| Crystal | Symmetry | Functional | Result |
|---|---|---|---|
| Sr2SO | P4/mmm | PBEsol | volume of the conventional unit cell (4 atoms) 89.67 Å³ |
| Mg-Mn-Pd compound Mg2MnPd3 | C2/m | r2SCAN | conventional cell volume 369.8 Å³; number of atoms in the cell 24 |
| wurtzite-derived TiZnN2 | - | PET-OMAD-S (machine-learned potential) | cell volume 188.7 Å³; number of atoms in the cell 16 |
| actinium cadmium arsenide (Ac2CdAs4) | P21 | r2SCAN | unit cell volume (Z = 2) 391.3 Å³ |
| rubidium zinc gold sulfide (RbZnAuS2) | Cmme | HSE06 | volume of the conventional unit cell 519.4 Å³; number of atoms in the cell 20; volume per atom 25.97 Å³ |
| LaSeO | Cmce | r2SCAN | volume of the unit cell (24 atoms) 504.2 Å³ |
| lanthanum copper germanide (LaCu2Ge2) | I4/mmm | rMS-RPBEl | cell volume 179.9 Å³; number of formula units Z 2; volume per atom 17.99 Å³ |
| barium iridium oxide (Ba2Ir3O8) | C2/m | r2SCAN+rVV10 | conventional cell volume (26 atoms) 388.2 Å³ |
| LiSb3O4F2 | Amm2 | B1WC | unit-cell volume (20 atoms) 306.4 Å³ |
| ScYO3 | Cm | MACE-MPA-0 (machine-learned potential) | unit cell volume (Z = 4) 278.9 Å³; volume per atom 13.94 Å³ |
| Cd16Zn16OTe31 | Cmm2 | r2SCAN | unit cell volume 3972 Å³; number of formula units Z 2; volume per atom 31.03 Å³ |
| ZrIr6Al | P4/mmm | r2SCAN | unit cell volume (8 atoms) 118.3 Å³ |
| Ba2LaNbO6 | I4/m | PBEsol | cell volume 317.8 Å³; number of formula units Z 2 |
| Bi2O2Se | I4/mmm | PBEsol | cell volume 182.3 Å³; number of atoms in the cell 10 |
| cobalt aluminum tin silicide (Co2Al2SnSi) | Imma | PBEsol | cell volume 353.5 Å³; number of atoms in the cell 24 |
| W2ReS3Se3 | Cm | r2SCAN+D3(BJ) | unit cell volume 346.4 Å³; number of formula units Z 2 |
| Y3PtZn3Si2 | P-62m | r2SCAN+D3(BJ)-ATM | unit-cell volume 170.8 Å³; number of atoms in the cell 9 |
| NbSi3C2Ge2 | P3m1 | MACE-MPA-0 (machine-learned potential) | unit cell volume 115.8 Å³; number of atoms in the cell 8 |
| calcium zirconium chloride (CaZrCl6) | Fm-3m | PET-MAD-S 1.6 (machine-learned potential) | volume of the unit cell (32 atoms) 1129 Å³ |
| Co-Pt-Cu compound CoPtCu10 | C2/m | HSE06 | unit cell volume 296.6 Å³; number of formula units Z 2 |
| lanthanum nickel telluride (La2Ni2Te) | P-6m2 | r2SCAN+rVV10 | cell volume V (Z = 1) 124.7 Å³ |
| ruthenium germanide (Ru5Ge) | Cmmm | PBEsol | cell volume V 162.9 Å³; number of atoms in the cell 12 |
| lithium lanthanum antimonide (LiLaSb2) | P4/nmm | r2SCAN+rVV10 | conventional cell volume 212.6 Å³; number of formula units Z 2; volume per atom 26.58 Å³ |
| lithium silicide (LiSi2) | I4/mcm | r2SCAN | cell volume (12 atoms) 168.1 Å³; volume per atom 14.01 Å³ |